Simulation summary

C16H14F3N5O [P21] / r2SCAN+rVV10 / energy above the convex hull: 327 meV/atom / cohesive energy per atom: 4.96 eV/atom / ρ: 1.56 g cm⁻³
TaZrCGe [P-6m2] / optB88-vdW / formation energy from the elements: -0.71 eV/atom
KLa2NbO6 [C2/m], under biaxial strain of +3% in the (010) plane, other dimensions fixed / r²SCAN / lowest optical-branch frequency at the BZ center (negative for an imaginary mode): 79.87 cm⁻¹
AlP [P42/mnm], at 300 K / r²SCAN / median mean free path of heat-carrying phonons: 150 nm / median phonon group velocity (heat-carrying modes): 4.0 km s⁻¹ / median phonon lifetime (heat-carrying modes): 36 ps
LaPtGe [Fdd2] / r²SCAN / ρ: 9.761 g cm⁻³ / average nearest-neighbor distance: 2.748 angstrom / mean separation ⟨d⟩ between platinum and its 3 closest neighbors: 2.492 angstrom
MgZnTe2 [P-4m2], Tb on Zn's site / HSE (remark: further charges may be stable; 4f levels left out) / donor level (0/+1) above E_v: 2.50 eV / donor level (0/+1) below E_c: 0.05 eV
(110)-oriented chalcopyrite cadmium germanium diarsenide surface, top layer As, then CdGe, from the bulk band edges / r2SCAN+rVV10 / surface electron affinity (EA): 4.81 eV
(211)-oriented Zr6CN2 surface [P42/mnm] / r²SCAN / workfunction: 3.16 eV